Computed values

At the DFT-r2SCAN level, IrFe (Pnma) shows an energy above hull (E_hull) of 118 meV per atom, a cohesive energy of 5.98 eV per atom, a D(E_F) of 0.76 per eV per atom, a bare Sommerfeld coefficient of 3.60 mJ/(mol K²), a ρ of 15.63 g cm⁻³ and an energy of formation including the spin-orbit interaction of -0.086 eV per atom.
At the DFT-r2SCAN level, cubic antiperovskite copper palladium nitride (PdCu3N) shows an energy above hull (E_hull) of 131 meV per atom, a cohesive energy of 4.07 eV per atom, a D(E_F) of 0.06 per eV per atom, a bare Sommerfeld coefficient of 0.70 mJ/(mol K²) and a ρ of 9.10 g cm⁻³.
At the DFT-r2SCAN level, Sr2Pt3Zn (P63/mmc) shows an energy above hull (E_hull) of 36 meV per atom, a cohesive energy of 4.53 eV per atom, a D(E_F) of 0.45 per eV per atom, a bare Sommerfeld coefficient of 6.36 mJ/(mol K²), a ρ of 11.44 g cm⁻³ and an energy of formation including the spin-orbit interaction of -0.808 eV per atom.
At the DFT-r2SCAN level, LaAlTeO6 (P-31c) shows a heat capacity C_v at 50 K of 24.3 J/(mol K), a heat capacity C_v at 100 K of 59.4 J/(mol K), a heat capacity C_v at 200 K of 121.5 J/(mol K), a heat capacity C_v at 298 K of 161.1 J/(mol K), a heat capacity C_v at 600 K of 204.3 J/(mol K) and a heat capacity C_v at 1000 K of 216.9 J/(mol K).
At the DFT-r2SCAN level, Rh4SrAs2 (P42/mnm) shows an energy above hull (E_hull) of 18 meV per atom, a cohesive energy of 4.84 eV per atom, a D(E_F) of 0.56 per eV per atom, a bare Sommerfeld coefficient of 9.31 mJ/(mol K²) and a ρ of 9.19 g cm⁻³.
According to PET-OMAD-S (machine-learned potential), In4PAs3 (I-42m) has a minimum optical phonon frequency ω_min at the Γ point (imaginary modes negative) of 52.89 cm⁻¹, an orientation-averaged linear thermal expansion coefficient α_L(300 K) of 5.027 ppm/K, a macroscopic Grüneisen parameter at 300 K of 0.589, a constant-pressure heat capacity at 300 K of 188.64 J/(mol K) and an entropy S at T = 298.15 K of 301.20 J/(mol K).
According to PBEsol+DMFT, a (100) slab of NiSrSiN (P4/nmm) (5.6 Å thick film) has an electronic specific heat coefficient of 3.764 mJ/(mol K²).
At the DFT-r2SCAN level, Mn5NbTa4 (P4/mmm) shows an energy above hull (E_hull) of 10 meV per atom, a cohesive energy of 5.54 eV per atom, a D(E_F) of 0.23 per eV per atom, a bare Sommerfeld coefficient of 5.5 mJ/(mol K²), a ρ of 12.82 g cm⁻³ and an energy of formation including the spin-orbit interaction of -0.112 eV per atom.